We ran RPBE on Ca$_2$Fe$_9$Al$_8$(0001) (space group R-3m) (remark: on the Al side of (0001), next to Ca and Fe) and found that its RPBE activation energy for N$_2$* dissociation is 0.69 eV and its DFT-RPBE energy of side-by-side N$_2$ dissociation products is -1.96 eV.
When LaMgCo$_4$(100) (space group F-43m) is calculated with RPBE (remark: on (100), next to Co, La and Mg), the RPBE activation energy for N$_2$* dissociation is 1.44 eV, the N$_2$ dissociation TS energy (RPBE) is 0.64 eV and the DFT-RPBE energy of side-by-side N$_2$ dissociation products is -0.24 eV.